Calculated properties

Within PBEsol, monoclinic Ru2IrNi (space group P2/m) is found to have a volume of the conventional unit cell (Z = 1) of 51.69 Å³.